Simulation summary

When monoclinic Mg1 O3 Si1 (Cm, monoclinic) is calculated with MACE-MPA-0 (machine-learned potential), the unit cell volume is 218.4 Å³, the number of atoms in the cell is 20 and the volume per atom is 10.92 Å³.

When monoclinic Ge1 In2 O7 Sn1 (Cm, monoclinic) is calculated with MACE-MPA-0 (machine-learned potential), the unit cell volume (Z = 2) is 315.3 Å³.

When orthorhombic Cu1 La1 Mg2 (Cmcm, orthorhombic) is calculated with r2SCAN, the unit cell volume (16 atoms) is 374.7 Å³.

When rhombohedral B2 C1 Hf4 Sn2 (R$\bar{3}$m, rhombohedral) is calculated with r2SCAN, the unit cell volume (hexagonal axes, Z = 3) is 425.8 Å³.

We ran r2SCAN on M'-LuTaO$_{4}$ (P2/c, monoclinic) and found that its unit cell volume (12 atoms) is 143.2 Å³.

When orthorhombic Al1 In2 Sb3 (Cmc2$_{1}$, orthorhombic) is calculated with r2SCAN+rVV10, the unit cell volume (24 atoms) is 783.4 Å³ and the volume per atom is 32.64 Å³.

We ran r2SCAN on trigonal B1 Co2 Ga1 (P$\bar{3}$m1, trigonal) and found that its unit cell volume is 42.00 Å³ and its number of atoms in the cell is 4.

When orthorhombic F1 Hg2 Rb1 (Cmcm, orthorhombic) is calculated with r2SCAN+rVV10, the unit cell volume (Z = 4) is 442.7 Å³.

When chalcopyrite CdSnP$_{2}$ is calculated with r2SCAN, the unit cell volume is 408.2 Å³, the number of atoms in the cell is 16 and the volume per atom is 25.51 Å³.

We ran SevenNet-0 (machine-learned potential) on rhombohedral Ir2 Si3 V1 (R3m, rhombohedral) and found that its unit cell volume (hexagonal axes) is 284.9 Å³, its number of formula units Z is 3 and its volume per atom is 15.83 Å³.

When tetragonal Fe3 Ni1 (P4/mmm, tetragonal) is calculated with PET-OMat-S (machine-learned potential), the unit cell volume is 46.24 Å³ and the number of atoms in the cell is 4.

When rhombohedral As4 Cd1 S1 Y4 (R3m, rhombohedral) is calculated with PET-OMat-S (machine-learned potential), the unit cell volume (hexagonal axes, Z = 3) is 980.0 Å³ and the volume per atom is 32.67 Å³.

When rhombohedral Al1 B1 P2 (R3m, rhombohedral) is calculated with PBEsol+D3(BJ), the unit cell volume (hexagonal axes) is 185.8 Å³, the number of formula units Z is 3 and the volume per atom is 15.48 Å³.

When hexagonal Fe1 Se1 (P6$_{3}$mc, hexagonal) is calculated with LDA, the unit cell volume (Z = 2) is 61.10 Å³ and the volume per atom is 15.28 Å³.

When Al3P2As (P-4m2) is calculated with r2SCAN, the unit cell volume is 255.0 Å³ and the number of formula units Z is 2.

We ran PET-OMat-S (machine-learned potential) on monoclinic Al1 Co3 Ni4 (P2/m, monoclinic) and found that its unit cell volume (8 atoms) is 88.56 Å³ and its volume per atom is 11.07 Å³.